Q: What does r²SCAN+U give for FeHO$_6$Si$_2$ (P$\bar{1}$)?
A: The unit cell volume is 229.2 Å³, the number of formula units Z is 2 and the volume per atom is 11.46 Å³.

Q: What does PET-OMat-S (machine-learned potential) give for PbSe$_4$Sn$_3$ (Cmmm)?
A: The unit cell volume (Z = 2) is 453.7 Å³ and the volume per atom is 28.36 Å³.

Task: estimate the DFT (r2SCAN) result for BiBrCaTe$_2$ (C2/m).
Answer: unit cell volume (20 atoms) 738.4 Å³

Task: estimate the DFT (r2SCAN) result for KRb2Tl3I6 (C2/m, #12).
Answer: unit cell volume 1112 Å³, number of formula units Z 2 and volume per atom 46.35 Å³

Q: What does DFT (PBEsol) give for KMnH3 (Pm-3m)?
A: The unit cell volume (5 atoms) is 54.96 Å³ and the volume per atom is 10.99 Å³.

Q: What does DFT (PBEsol) give for Pt$_2$RuZn (I$\bar{4}$m2)?
A: The unit cell volume (Z = 2) is 113.1 Å³.

Q: What does PET-OMat-S (machine-learned potential) give for Heusler Co$_2$SnTi (Fm$\bar{3}$m)?
A: The unit cell volume is 225.3 Å³ and the number of formula units Z is 4.

Task: estimate the DFT (PBEsol) result for zinc-blende aluminum monophosphide.
Answer: unit cell volume (Z = 4) 163.7 Å³